Calculated properties

| Crystal | Space group | Case | Method | Result |
|---|---|---|---|---|
| Ta(110)/Si(110) junction | - | - | r2SCAN+rVV10 | shortest distance across 2.49 Å; interface dipole -0.03 eV |
| AgHg2BSe4 | I-4 | Ga substituting for Hg (site 1 of 2), 1 in 8 | DFT-HSE06 | calculated widest gap near the Fermi level 0.539 eV; calculated gap between filled and empty levels 0.000 eV |
| ZrVF$_{6}$ | Fm$\bar{3}$m, no. 225 | - | r2SCAN+U | bulk modulus 82 GPa |
| boron carbide (B$_{4}$C) | Cm, no. 8 | conduction electrons | HSE06 + spin-orbit coupling | highest power factor over relaxation time (300 K) 21 ×10¹⁰ W/(m K² s); highest power factor over relaxation time (600 K) 60 ×10¹⁰ W/(m K² s); highest power factor over relaxation time (900 K) 99 ×10¹⁰ W/(m K² s) |